{"compound": "KNbS2", "space_group": "R3m", "method": "DFT-r2SCAN", "ρ_calc [g/cc]": 4.05, "E_hull (compound itself excluded from the hull) [meV/atom]": -8, "E_coh [eV/atom]": 4.69}
{"compound": "C15 HfCo2", "space_group": "No. 227", "method": "DFT-r2SCAN", "ρ_calc [g/cc]": 12.03, "E_hull (compound itself excluded from the hull) [meV/atom]": 22, "E_coh [eV/atom]": 5.55, "density of states at the Fermi level [per eV per atom]": 0.43}
{"compound": "GaAl2N3", "space_group": "No. 58", "method": "DFT-r2SCAN", "ρ_calc [g/cc]": 4.22, "E_hull (compound itself excluded from the hull) [meV/atom]": 31, "E_coh [eV/atom]": 5.34}
{"compound": "Ba2Zn2Sn3", "space_group": "No. 63", "method": "DFT-r2SCAN", "ρ_calc [g/cc]": 6.15}
{"compound": "GaGeO2", "space_group": "R-3m", "method": "DFT-r2SCAN", "ρ_calc [g/cc]": 6.13, "E_hull (compound itself excluded from the hull) [meV/atom]": 183, "E_coh [eV/atom]": 4.56, "density of states at the Fermi level [per eV per atom]": 0.10}
{"compound": "CrRu2ZnGa", "space_group": "No. 59", "system": "2 + 2 superlattice", "method": "DFT-r2SCAN", "ρ_calc [g/cc]": 9.648, "average nearest-neighbor distance ⟨d_NN⟩ [Å]": 2.569, "unit-cell edge length a [Å]": 3.000, "lattice constant b [Å]": 14.85, "c [Å]": 6.015, "mean separation ⟨d⟩ between zinc and its 12 closest neighbors [Å]": 2.716}
{"compound": "Se91Sb9 glass", "method": "r²SCAN+rVV10", "remark": "a learned potential made the glass", "volumetric mass density [g/cc]": 4.447}
{"compound": "tetragonal sodium thiophosphate", "space_group": "No. 114", "method": "DFT-r2SCAN", "ρ_calc [g/cc]": 2.22, "E_hull (compound itself excluded from the hull) [meV/atom]": -46, "E_coh [eV/atom]": 3.36, "experiment": "Na3PS4 (cubic, I-43m): density = 2.2 g/cm³ (approximate value)"}
{"compound": "CaGa2Se2Te2", "space_group": "No. 66", "method": "DFT-PBEsol", "ρ_calc [g/cc]": 5.108, "average nearest-neighbor distance ⟨d_NN⟩ [Å]": 2.595, "unit-cell edge length a [Å]": 6.494, "lattice constant b [Å]": 10.75, "c [Å]": 11.04, "mean Ca-site bond distance (CN = 8) [Å]": 3.222}
{"compound": "C15 LaOs2", "method": "DFT-r2SCAN", "ρ_calc [g/cc]": 14.98, "E_coh [eV/atom]": 6.75, "density of states at the Fermi level [per eV per atom]": 1.072}
{"compound": "HgZnO2", "space_group": "No. 166", "method": "DFT-r2SCAN", "ρ_calc [g/cc]": 9.20}
{"compound": "GaSiAs", "space_group": "No. 44", "method": "r²SCAN+rVV10", "ρ_calc [g/cc]": 4.41, "E_hull (compound itself excluded from the hull) [meV/atom]": 58, "E_coh [eV/atom]": 3.87}